[MACE-MPA-0 (machine-learned potential)] tetragonal NbO6SnSr2 [P4/mmm]: volume of the conventional unit cell (Z = 1) = 138.5 Å³
[r2SCAN] trigonal Cd3HgS3Te [P3m1]: volume of the conventional unit cell = 222.7 Å³, number of formula units Z = 1
[PBE+U] orthorhombic Co3O5Si [Pmn2_1]: volume of the conventional unit cell = 197.6 Å³, number of formula units Z = 2
[r2SCAN] Ta3NbRh4 [I4/mmm]: volume of the conventional unit cell = 249.8 Å³, number of formula units Z = 2
[EAM (force field)] tetragonal Ag3Mg [I4/mmm]: volume of the conventional unit cell (Z = 2) = 145.3 Å³, volume per atom = 18.16 Å³
[r2SCAN+rVV10] monoclinic Br7In4 [C2/c]: volume of the conventional unit cell (88 atoms) = 2996 Å³, volume per atom = 34.05 Å³
[HSEsol] PbFeO(BO3) [Pnma]: volume of the conventional unit cell = 346.4 Å³, number of formula units Z = 4
[PET-OMat-S (machine-learned potential)] L12 NbRh3: volume of the conventional unit cell (Z = 1) = 59.25 Å³, volume per atom = 14.81 Å³
[r2SCAN] monoclinic SrMoO3(HAsO4)·H2O [C2/c]: volume of the conventional unit cell (112 atoms) = 1365 Å³
[r2SCAN] IrPt4Pd3 [I4/mmm]: volume of the conventional unit cell (16 atoms) = 239.4 Å³
[MACE-MPA-0 (machine-learned potential)] Cs2SrZnI2Br4 [I4/mmm]: volume of the conventional unit cell (20 atoms) = 805.9 Å³, volume per atom = 40.29 Å³
[LDA] hexagonal BrMnN [P-6m2] (remark: not the ground state): volume of the conventional unit cell (6 atoms) = 99.80 Å³, volume per atom = 16.63 Å³